DFT results

compound & space group & system & method & remark & result \\
\hline
Zr$_{2}$TeSe$_{2}$ & Immm, orthorhombic & - & r2SCAN+rVV10 & - & permittivity at 633 nm (ε1) 8.2; permittivity at 633 nm (ε2) 13 \\
NiY$_{2}$Ge & - & thin (010)-oriented layer, slab thickness of about 8 Å, indexed in the ordered cell, Ni atoms nearest the surface replaced with Fe & GGA-PBEsol & - & mean distance to the nearest neighbour 2.593 Å; height between the outermost atoms 6.274 Å; distance from a replaced site to the nearest atom of the rest of the film 2.379 Å \\
TaBiBa$_{2}$O$_{6}$ & C2/m, monoclinic & light: sun, lifetime: 1, gap: HSE06, bands: semilocal, hole mobility: 0.98 & AMSET (on r2SCAN's bands) & with an input set by hand & mobility of electrons in the cell 63.7 cm²/(V s) \\
GaBa$_{6}$Ge$_{2}$ & Immm, orthorhombic & - & r²SCAN & - & states at the Fermi level per eV per atom of its element (Ba 5d) 0.48; states at the Fermi level per eV per atom of its element (Ga 4s) 0.020; states at the Fermi level per eV per atom of its element (Ga 4p) 1.32; states at the Fermi level per eV per atom of its element (Ge 4s) 0.007; states at the Fermi level per eV per atom of its element (Ge 4p) 0.69 \\